Computed values

Crystal	Space group	Case	Functional	Remark	Result	expt.
C14H12O2S2	P-1	-	HSE06	-	calculated least direct gap 4.28 eV; calculated band gap with spin-orbit coupling 4.24 eV	-
CaPt2ZnSi2	P-3m1	-	r2SCAN	-	mean Bader charge (Ca) 1.46 e; mean Bader charge (Pt) -1.72 e; mean Bader charge (Zn) 0.62 e; mean Bader charge (Si) 0.68 e	-
HfTiMo2W2O18	I4mm	-	HSE06	doubtful	net moment 0.0 μB per atom	-
Cu2AsS4	I-42m	-	r2SCAN	-	permittivity at 633 nm (ε1) 5.5; permittivity at 633 nm (ε2) 5.8	-
WFe4Ir	F-43m	-	r2SCAN + spin-orbit coupling	-	orbital moments (spins along a, W) -0.061 μB; orbital moments (spins along a, Fe) 0.108 μB; orbital moments (spins along a, Ir) 0.070 μB	-
KAcCuO3	C2/m	-	r2SCAN	-	mean electron mass 1.70 electron masses	-
Hf5Te4	I4/m	-	r2SCAN	-	mean Bader charge (Hf) 0.99 e; mean Bader charge (Te) -1.24 e	-
Ni3Pt2	P21/m	-	r2SCAN	-	calculated band gap 0.0 eV	-
CdBe2Se3	Cc	-	GW (G0W0 from HSE06)	-	calculated band gap 4.0 eV	-
Ta2BS	P63/mmc	-	r2SCAN	-	energy of formation -0.9 eV per atom	-
Y2Se	Cmcm	(001) surface	r2SCAN	-	surface energy 0.7 J/m²	-
CaIr3B	Pm-3m	-	LDA (VWN)	-	calculated band gap 0.0 eV	-
I4/mcm Pt3Ge (101) grown on C2/m Pt3Si (11-1)	-	-	r2SCAN+rVV10	-	work of separation 3.51 J/m²; shortest distance across 2.33 Å; contact potential 0.0382 eV	-
Sr2CuO2Br	R-3m	-	HSE06	-	calculated least direct gap 4.23 eV; calculated band gap with spin-orbit coupling 4.15 eV	-
BaMgNH	P6_3mc	-	r2SCAN+D3(BJ)	-	calculated band gap 2.1 eV	-
Ti3MnIr2	P4/mmm	-	r2SCAN	-	energy of formation -0.7 eV per atom	-
GaN (gallium mononitride)	R3m	-	Boltzmann equation in the hybrid HSE06	-	share of the lattice thermal conductivity that is tunnelling between modes at 300 K by the Boltzmann equation in HSE06 0.13 %; ratio of the best direction's lattice thermal conductivity to the worst's at 300 K by the Boltzmann equation in HSE06 1.05; lattice thermal conductivity in its worst direction at 300 K by the Boltzmann equation in HSE06 184.78 W/(m K); mean width of the phonons, as a share of their frequency, at 300 K by the Boltzmann equation in HSE06 0.17 %; mean lattice thermal conductivity in HSE06 at 300 K 191.0 W/(m K)	GaN (wurtzite, P63mc): thermal conductivity = 2.3 W/(cm K) (298 K)
Mg5ZnN4	Pmmn	-	r2SCAN	-	energy above hull 98 meV/atom; cohesive energy 3.62 eV/atom; density 3.32 g/cm³	-
SrAlGeH	P3m1	-	r2SCAN + spin-orbit coupling	-	valence spin splitting 31 meV; valence spin splitting coefficient α 0.84 eV Å; conduction spin splitting 6 meV	-
MnPdAu2	P4/mmm	-	r2SCAN + spin-orbit coupling	-	magnetic anisotropy constant 0.81 MJ/m³; magnetic anisotropy energy 0.33 meV per magnetic atom	-
Na2BeSiSe4	I-4	(100) facet	r2SCAN	-	surface ionization energy 6.2 eV	-
La3AuGeS7	P6_3	-	r2SCAN	-	bulk over shear modulus 1.95; longitudinal sound speed 4.54 km/s; transverse sound speed 2.50 km/s; mean sound speed 2.79 km/s; Debye temperature 290 K; minimum lattice thermal conductivity 0.65 W/(m K)	-
RbLiMg(BH4)4	Aea2	-	r2SCAN	-	mean Bader basin volume (Rb) 27.7 Å³; mean Bader basin volume (Li) 3.6 Å³; mean Bader basin volume (Mg) 5.5 Å³; mean Bader basin volume (B) 3.8 Å³; mean Bader basin volume (H) 11.2 Å³	-
SrMnPuO6	P-31c	-	r2SCAN	-	electron density of states mass 14 m_e; effective density of conduction states at 300 K 1.4e+21 per cm³; distance to the next conduction band of its spin 0.00 eV; distance to the conduction bottom of the other spin 0.60 eV; hole mass 16 m_e; hole density of states mass 14 m_e	-
Ce2UOs3	R-3m	-	r2SCAN	-	energy of formation -0.3 eV per atom	-
Cr5O12	Pbcn	-	r2SCAN+U	-	shear modulus 51 GPa; Young's modulus 122 GPa	-
alpha-tin(II) oxide	P4/nmm	hydrogen interstitial (H(i))	HSE06	at or just beyond a band edge in HSE06	transition level above valence band (+1/-1) 0.71 eV; transition level below conduction band (+1/-1) -0.10 eV	-
KMn2O(HPO4)(PO4)	P2_1/m	-	r2SCAN+U	-	field gradient Vzz (K) 1.78 ×10²¹ V/m²; field gradient's asymmetry (K) 0.12; quadrupole coupling size (K) 2.60 MHz; highest NQR line (K) 1.30 MHz; field gradient Vzz (H) 3.80 ×10²¹ V/m²; field gradient's asymmetry (H) 0.06	-
Sc3ZnC	P6_3/m	constrained to the Sc3ZnO lattice	r2SCAN	-	density of states within about 0.2 eV of the Fermi level 0.630 states/eV per atom	-
Pt5Zn3	Pbam	-	rev-vdW-DF2	doubtful: it includes the strain energy of another functional's geometry	energy of formation -0.4 eV per atom	-
Cd3TeSe2	Fdd2	-	r2SCAN+rVV10	-	elastic constant (C11) 72.9 GPa; elastic constant (C12) 31.7 GPa; elastic constant (C13) 44.6 GPa; elastic constant (C22) 73.2 GPa; elastic constant (C23) 44.6 GPa; elastic constant (C33) 60.5 GPa	-
LuCuO2	R-3m	(01-15) facet, outermost layer half a layer of LuO2, subsurface Cu	r2SCAN	-	filled surface states above valence top 0.56 eV; empty surface states below conduction bottom 0.97 eV; tensile surface stress averaged over directions 1.0 N/m	-